{"compound": "C₁₇H₁₈O₃", "space_group": "P1̄, no. 2", "method": "r2SCAN+rVV10 shifted to the HSE06 gap", "photon energy at which the direct absorption coefficient reaches 1 μm⁻¹ [eV]": 3.62, "computed optical absorption onset relative to Eg [eV]": 0.17, "photon energy at which the direct absorption coefficient reaches 10 μm⁻¹ [eV]": 4.38, "direct optical absorption coefficient α at λ = 589 nm [per μm]": 0.00, "limiting efficiency of a 0.5-micrometre-thick solar cell based on the direct absorption spectrum [%]": 0.7}
{"compound": "CaF₉Mn₂Rb₃", "space_group": "P3̄m1, no. 164", "method": "r2SCAN+U shifted to the HSE06 gap", "photon energy at which the direct absorption coefficient reaches 1 μm⁻¹ [eV]": 6.82, "computed optical absorption onset relative to Eg [eV]": 1.32, "photon energy at which the direct absorption coefficient reaches 10 μm⁻¹ [eV]": 7.70, "direct optical absorption coefficient α at λ = 589 nm [per μm]": 0.00, "limiting efficiency of a 0.5-micrometre-thick solar cell based on the direct absorption spectrum [%]": 0.0}
{"compound": "La2Cu(SeO3)4", "space_group": "P21/c", "method": "r2SCAN shifted to the HSE06 gap", "photon energy at which the direct absorption coefficient reaches 1 μm⁻¹ [eV]": 4.16, "computed optical absorption onset relative to Eg [eV]": 0.01, "photon energy at which the direct absorption coefficient reaches 10 μm⁻¹ [eV]": 6.19, "direct optical absorption coefficient α at λ = 589 nm [per μm]": 0.00, "limiting efficiency of a 0.5-micrometre-thick solar cell based on the direct absorption spectrum [%]": 0.0}
{"compound": "Fe₃Mn₃O₁₆P₄", "space_group": "P2₁, no. 4", "method": "r2SCAN+U shifted to the HSE06 gap", "photon energy at which the direct absorption coefficient reaches 1 μm⁻¹ [eV]": 4.57, "computed optical absorption onset relative to Eg [eV]": 0.61, "photon energy at which the direct absorption coefficient reaches 10 μm⁻¹ [eV]": 6.19, "direct optical absorption coefficient α at λ = 589 nm [per μm]": 0.00, "limiting efficiency of a 0.5-micrometre-thick solar cell based on the direct absorption spectrum [%]": 0.0}
{"compound": "NaY2SbO6", "space_group": "R3", "method": "r2SCAN shifted to the HSE06 gap", "photon energy at which the direct absorption coefficient reaches 1 μm⁻¹ [eV]": 5.47, "computed optical absorption onset relative to Eg [eV]": 0.31, "photon energy at which the direct absorption coefficient reaches 10 μm⁻¹ [eV]": 6.01, "direct optical absorption coefficient α at λ = 589 nm [per μm]": 0.00, "limiting efficiency of a 0.5-micrometre-thick solar cell based on the direct absorption spectrum [%]": 0.0}
{"compound": "HNa₂O₅PZn", "space_group": "P2₁/c, no. 14", "method": "r2SCAN shifted to the HSE06 gap", "photon energy at which the direct absorption coefficient reaches 1 μm⁻¹ [eV]": 5.96, "computed optical absorption onset relative to Eg [eV]": 0.34, "photon energy at which the direct absorption coefficient reaches 10 μm⁻¹ [eV]": 6.97, "direct optical absorption coefficient α at λ = 589 nm [per μm]": 0.00, "limiting efficiency of a 0.5-micrometre-thick solar cell based on the direct absorption spectrum [%]": 0.0}
{"compound": "FeIn(BO3)2", "space_group": "R-3", "method": "r2SCAN+U shifted to the HSE06 gap", "photon energy at which the direct absorption coefficient reaches 1 μm⁻¹ [eV]": 3.80, "computed optical absorption onset relative to Eg [eV]": 0.08, "photon energy at which the direct absorption coefficient reaches 10 μm⁻¹ [eV]": 4.10, "direct optical absorption coefficient α at λ = 589 nm [per μm]": 0.00, "limiting efficiency of a 0.5-micrometre-thick solar cell based on the direct absorption spectrum [%]": 0.3}
{"compound": "Mo₃O₁₂Rb₂Se", "space_group": "P6₃, no. 173", "method": "r2SCAN shifted to the HSE06 gap", "photon energy at which the direct absorption coefficient reaches 1 μm⁻¹ [eV]": 3.83, "computed optical absorption onset relative to Eg [eV]": 0.02, "photon energy at which the direct absorption coefficient reaches 10 μm⁻¹ [eV]": 4.51, "direct optical absorption coefficient α at λ = 589 nm [per μm]": 0.00, "limiting efficiency of a 0.5-micrometre-thick solar cell based on the direct absorption spectrum [%]": 0.2}
{"compound": "Br₆KRb₂Y", "space_group": "P2₁/c, no. 14", "method": "r2SCAN+rVV10 shifted to the HSE06 gap", "photon energy at which the direct absorption coefficient reaches 1 μm⁻¹ [eV]": 5.89, "computed optical absorption onset relative to Eg [eV]": 0.05, "photon energy at which the direct absorption coefficient reaches 10 μm⁻¹ [eV]": 5.98, "direct optical absorption coefficient α at λ = 589 nm [per μm]": 0.00, "limiting efficiency of a 0.5-micrometre-thick solar cell based on the direct absorption spectrum [%]": 0.0}
{"compound": "Ca₂Cl₈InNa", "space_group": "P2/m, no. 10", "method": "r2SCAN+rVV10 shifted to the HSE06 gap", "photon energy at which the direct absorption coefficient reaches 1 μm⁻¹ [eV]": 4.88, "computed optical absorption onset relative to Eg [eV]": 0.12, "photon energy at which the direct absorption coefficient reaches 10 μm⁻¹ [eV]": 5.40, "direct optical absorption coefficient α at λ = 589 nm [per μm]": 0.00, "limiting efficiency of a 0.5-micrometre-thick solar cell based on the direct absorption spectrum [%]": 0.0}
{"compound": "Sr(SH)Cl", "space_group": "C2/m", "method": "r2SCAN+rVV10 shifted to the HSE06 gap", "photon energy at which the direct absorption coefficient reaches 1 μm⁻¹ [eV]": 5.27, "computed optical absorption onset relative to Eg [eV]": 0.21, "photon energy at which the direct absorption coefficient reaches 10 μm⁻¹ [eV]": 5.75, "direct optical absorption coefficient α at λ = 589 nm [per μm]": 0.00, "limiting efficiency of a 0.5-micrometre-thick solar cell based on the direct absorption spectrum [%]": 0.0}
{"compound": "C₁₄H₁₇ClN₂OS₂", "space_group": "P1̄, no. 2", "method": "r2SCAN+rVV10 shifted to the HSE06 gap", "photon energy at which the direct absorption coefficient reaches 1 μm⁻¹ [eV]": 4.06, "computed optical absorption onset relative to Eg [eV]": 0.06, "photon energy at which the direct absorption coefficient reaches 10 μm⁻¹ [eV]": 4.53, "direct optical absorption coefficient α at λ = 589 nm [per μm]": 0.00, "limiting efficiency of a 0.5-micrometre-thick solar cell based on the direct absorption spectrum [%]": 0.0}